Calculations on the Ge_i defect in triclinic CaGe2O5 with HSE06 (remark: further charges may be stable) yield a (4+/2+) CTL above the VBM of 2.42 eV, a (4+/2+) CTL below the CBM of 2.20 eV, a (2+/0) CTL above the VBM of 3.62 eV and a (2+/0) CTL below the CBM of 1.00 eV.
With HSE06, we obtain for the F_Se defect in trigonal ordered ZnSe0.5S0.5 [P3m1] a (+/−) CTL above the VBM of 2.20 eV and a (+/−) CTL below the CBM of 0.46 eV.